DFT results

r²SCAN+rVV10 predicts that Ag2 Se4 Sr1 Te1 (#74) has a formation energy per atom of -0.56 eV atom⁻¹.
r2SCAN meta-GGA gives Mg(ClO4)2 (P21/c) a formation energy per atom of -0.53 eV atom⁻¹. Experimentally, Mg(ClO4)2 (P21/c) has a formation enthalpy of -588.3 kJ/mol (298 K).